Simulation summary

At the r2SCAN+rVV10 level, the (10-12) facet of Ba2AgAuP2 (space group P-6m2, no. 187) (outermost layer AgP, subsurface 2 Ba and, on the other side, outermost layer AuP, subsurface 2 Ba) shows a mean E_surf of 0.79 J/m^2 and a mean surface stress (f_xx + f_yy)/2 (tension positive) of 0.2 N/m. According to r2SCAN+rVV10, Al(100) (Fm-3m)/CdZnTe2(100) (P-4m2) [zincblende (110)], lattice match 3 has a shortest interatomic distance across the interface of 2.67 Å and a dipole potential step across the interface of -0.261 eV. According to r2SCAN+rVV10, Na4Y3UTe8 (space group R-3m) has a net spin moment of 0.0 μB/atom. According to r2SCAN+rVV10, CrPSeS3 (space group C2/m, no. 12) has an elastic stiffness constant C11 of 113 GPa, an elastic stiffness constant C12 of 34.3 GPa, an elastic stiffness constant C13 of 10.8 GPa, an elastic stiffness constant C22 of 75.9 GPa, an elastic stiffness constant C23 of 12.9 GPa and an elastic stiffness constant C33 of 28.2 GPa. According to PBEsol, Co4Pd3Mn2 (space group C2/m, no. 12) has a mass density of 9.765 g/cm3, a mean nearest-neighbor separation of 2.498 Å, a length of lattice vector a of 11.22 Å, a unit cell dimension b of 3.613 Å, a unit cell dimension c of 5.892 Å and an interaxial angle β in the conventional cell of 108.7 °. According to r2SCAN+rVV10 with HSE06 band edges, LaBi(100) (Fm-3m) on a ScN(100) (Fm-3m) substrate (remark: this method failed a lab check: a barrier's change between two metals on one substrate) has an n-type barrier height of 0.11 eV and a p-type barrier height of 0.82 eV. According to r2SCAN, CdRh2O4 (space group Fd-3m) has an atomic volume of 12 Å³/atom. According to HSE06, O on N's site in Ba3ZnON2 (space group P4/mmm) (remark: further charges may be stable) has a transition level ε(+1/0) measured from the VBM of 1.29 eV and a transition level ε(+1/0) measured down from the CBM of 0.00 eV.